Computed values

According to HSE06 with spin–orbit coupling, holes in CaBi4O9 (P2/c) has a Seebeck coefficient S at T = 600 K and doping concentration 1e+18 cm⁻³ of 732 μV/K, a Seebeck coefficient S at T = 600 K and doping concentration 1e+19 cm⁻³ of 534 μV/K, a Seebeck coefficient S at T = 600 K and doping concentration 1e+20 cm⁻³ of 337 μV/K and a Seebeck coefficient S at T = 600 K and doping concentration 1e+21 cm⁻³ of 150 μV/K. According to HSE06 with spin–orbit coupling, electrons as charge carriers in Ga2SiS (#122) has a Seebeck coefficient S at T = 600 K and doping concentration 1e+18 cm⁻³ of -640 μV/K, a Seebeck coefficient S at T = 600 K and doping concentration 1e+19 cm⁻³ of -443 μV/K, a Seebeck coefficient S at T = 600 K and doping concentration 1e+20 cm⁻³ of -251 μV/K and a Seebeck coefficient S at T = 600 K and doping concentration 1e+21 cm⁻³ of -102 μV/K. According to HSE06 with spin–orbit coupling, electrons as charge carriers in Ca2Ag3TaO6 (#12) has a Seebeck coefficient S at T = 600 K and doping concentration 1e+18 cm⁻³ of -535 μV/K, a Seebeck coefficient S at T = 600 K and doping concentration 1e+19 cm⁻³ of -339 μV/K, a Seebeck coefficient S at T = 600 K and doping concentration 1e+20 cm⁻³ of -157 μV/K and a Seebeck coefficient S at T = 600 K and doping concentration 1e+21 cm⁻³ of -59 μV/K. According to HSE06 with spin–orbit coupling, p-type conduction in KAlTe2 (#140) has a Seebeck coefficient S at T = 600 K and doping concentration 1e+18 cm⁻³ of 664 μV/K, a Seebeck coefficient S at T = 600 K and doping concentration 1e+19 cm⁻³ of 466 μV/K, a Seebeck coefficient S at T = 600 K and doping concentration 1e+20 cm⁻³ of 271 μV/K and a Seebeck coefficient S at T = 600 K and doping concentration 1e+21 cm⁻³ of 95 μV/K. At the HSE06 with spin–orbit coupling level, electrons as charge carriers in YbClF (#129) shows a Seebeck coefficient S at T = 600 K and doping concentration 1e+18 cm⁻³ of -505 μV/K, a Seebeck coefficient S at T = 600 K and doping concentration 1e+19 cm⁻³ of -309 μV/K and a Seebeck coefficient S at T = 600 K and doping concentration 1e+20 cm⁻³ of -136 μV/K. According to r²SCAN with spin–orbit coupling, electrons as charge carriers in Ca2Bi2O2Se3 (#12) (remark: The undoped crystal's own electrons and holes change the coefficient by 10 μV/K or more up to 10¹⁹ per cm³ at 900 K, and the second set's often at heavier doping and lower temperature too. Those values hang on the gap, and on giving electrons and holes the same relaxation time. r2SCAN usually makes a gap too narrow. HSE06 gives these bands a gap of 0.97 eV) has a Seebeck coefficient S at T = 600 K and doping concentration 1e+18 cm⁻³ of -663 μV/K, a Seebeck coefficient S at T = 600 K and doping concentration 1e+19 cm⁻³ of -468 μV/K, a Seebeck coefficient S at T = 600 K and doping concentration 1e+20 cm⁻³ of -276 μV/K and a Seebeck coefficient S at T = 600 K and doping concentration 1e+21 cm⁻³ of -110 μV/K. At the r²SCAN with spin–orbit coupling level, p-type conduction in LaAlTe2 (#6) (remark: The undoped crystal's own electrons and holes change the coefficient by 10 μV/K or more up to 10¹⁸ per cm³ at 600 K and up to 10¹⁹ at 900 K, and the second set's often at heavier doping and lower temperature too. Those values hang on the gap, and on giving electrons and holes the same relaxation time. r2SCAN usually makes a gap too narrow. HSE06 gives these bands a gap of 0.56 eV) shows a Seebeck coefficient S at T = 600 K and doping concentration 1e+18 cm⁻³ of 410 μV/K, a Seebeck coefficient S at T = 600 K and doping concentration 1e+19 cm⁻³ of 267 μV/K, a Seebeck coefficient S at T = 600 K and doping concentration 1e+20 cm⁻³ of 122 μV/K and a Seebeck coefficient S at T = 600 K and doping concentration 1e+21 cm⁻³ of 69 μV/K. According to r²SCAN with spin–orbit coupling, p-type conduction in dolomite-type barium titanium borate has a Seebeck coefficient S at T = 600 K and doping concentration 1e+18 cm⁻³ of 725 μV/K, a Seebeck coefficient S at T = 600 K and doping concentration 1e+19 cm⁻³ of 527 μV/K, a Seebeck coefficient S at T = 600 K and doping concentration 1e+20 cm⁻³ of 330 μV/K and a Seebeck coefficient S at T = 600 K and doping concentration 1e+21 cm⁻³ of 143 μV/K. At the HSE06 with spin–orbit coupling level, electrons in Sr3WO6 (C2/m) shows a Seebeck coefficient S at T = 600 K and doping concentration 1e+18 cm⁻³ of -664 μV/K, a Seebeck coefficient S at T = 600 K and doping concentration 1e+19 cm⁻³ of -467 μV/K, a Seebeck coefficient S at T = 600 K and doping concentration 1e+20 cm⁻³ of -280 μV/K and a Seebeck coefficient S at T = 600 K and doping concentration 1e+21 cm⁻³ of -132 μV/K. According to HSE06 with spin–orbit coupling, p-type conduction in cubic silver phosphate has a Seebeck coefficient S at T = 600 K and doping concentration 1e+18 cm⁻³ of 742 μV/K, a Seebeck coefficient S at T = 600 K and doping concentration 1e+19 cm⁻³ of 544 μV/K, a Seebeck coefficient S at T = 600 K and doping concentration 1e+20 cm⁻³ of 348 μV/K and a Seebeck coefficient S at T = 600 K and doping concentration 1e+21 cm⁻³ of 165 μV/K. According to r²SCAN with spin–orbit coupling, p-type conduction in KSnAs (#186) (remark: The undoped crystal's own electrons and holes change the coefficient by 10 μV/K or more up to 10¹⁸ per cm³ at 900 K, and the second set's often at heavier doping and lower temperature too. Those values hang on the gap, and on giving electrons and holes the same relaxation time. r2SCAN usually makes a gap too narrow. HSE06 gives these bands a gap of 0.87 eV) has a Seebeck coefficient S at T = 600 K and doping concentration 1e+18 cm⁻³ of 536 μV/K, a Seebeck coefficient S at T = 600 K and doping concentration 1e+19 cm⁻³ of 341 μV/K and a Seebeck coefficient S at T = 600 K and doping concentration 1e+20 cm⁻³ of 160 μV/K. According to HSE06 with spin–orbit coupling, p-type conduction in BaSr(SeO4)2 (#148) (remark: The holes are so heavy that they may hop rather than move in bands, which the calculation assumes) has a Seebeck coefficient S at T = 600 K and doping concentration 1e+18 cm⁻³ of 840 μV/K, a Seebeck coefficient S at T = 600 K and doping concentration 1e+19 cm⁻³ of 641 μV/K, a Seebeck coefficient S at T = 600 K and doping concentration 1e+20 cm⁻³ of 443 μV/K and a Seebeck coefficient S at T = 600 K and doping concentration 1e+21 cm⁻³ of 248 μV/K.